First-principles data

We ran r2SCAN on rhombohedral BiAlO₃ (R3c) (remark: signs depend on the cell's orientation) and found that its ionic part of the EO coefficient r51 is 13.9 pm/V, its ionic part of the EO coefficient r33 is 11.8 pm/V, its ionic part of the EO coefficient r13 is 9.08 pm/V and its ionic part of the EO coefficient r22 is 4.47 pm/V.
When Ag₂CdSiSe₄ (I4̄2m) is calculated with r2SCAN and r2SCAN+rVV10 (remark: signs depend on the cell's orientation), the ionic part of the EO coefficient r63 is 1.17 pm/V and the ionic part of the EO coefficient r41 is 0.82 pm/V.
We ran r2SCAN and r2SCAN+rVV10 on CaCl₂·6H₂O (P321) (remark: signs depend on the cell's orientation) and found that its ionic part of the EO coefficient r41 is -0.85 pm/V and its ionic part of the EO coefficient r11 is -0.55 pm/V.
When ZnGaON (Pmc2₁) is calculated with r2SCAN (remark: signs depend on the cell's orientation), the ionic part of the EO coefficient r33 is 0.87 pm/V, the ionic part of the EO coefficient r23 is -0.46 pm/V, the ionic part of the EO coefficient r42 is -0.45 pm/V, the ionic part of the EO coefficient r13 is -0.22 pm/V and the ionic part of the EO coefficient r51 is 0.20 pm/V.
We ran r2SCAN on wurtz-kesterite Li₂ZnSnSe₄ (remark: signs depend on the cell's orientation) and found that its ionic part of the EO coefficient r11 is -0.22 pm/V, its ionic part of the EO coefficient r21 is -0.01 pm/V, its ionic part of the EO coefficient r62 is 0.00 pm/V, its ionic part of the EO coefficient r31 is -0.08 pm/V, its ionic part of the EO coefficient r53 is 0.00 pm/V and its ionic part of the EO coefficient r42 is 0.07 pm/V.
When InSbSe₃ (Cmc2₁) is calculated with r2SCAN and r2SCAN+rVV10 (remark: signs depend on the cell's orientation), the ionic part of the EO coefficient r33 is -9.04 pm/V, the ionic part of the EO coefficient r51 is 8.29 pm/V, the ionic part of the EO coefficient r13 is 5.96 pm/V, the ionic part of the EO coefficient r23 is -1.43 pm/V and the ionic part of the EO coefficient r42 is -0.78 pm/V.
When SrSi₆N₈ (Imm2) is calculated with r2SCAN (remark: signs depend on the cell's orientation), the ionic part of the EO coefficient r23 is -0.82 pm/V, the ionic part of the EO coefficient r13 is -0.36 pm/V, the ionic part of the EO coefficient r33 is -0.47 pm/V, the ionic part of the EO coefficient r42 is -0.09 pm/V and the ionic part of the EO coefficient r51 is 0.26 pm/V.
When La₃WO₆(BO₃) (P6₃) is calculated with r2SCAN (remark: signs depend on the cell's orientation), the ionic part of the EO coefficient r33 is 2.88 pm/V, the ionic part of the EO coefficient r13 is -0.26 pm/V, the ionic part of the EO coefficient r51 is -0.13 pm/V and the ionic part of the EO coefficient r41 is 0.14 pm/V.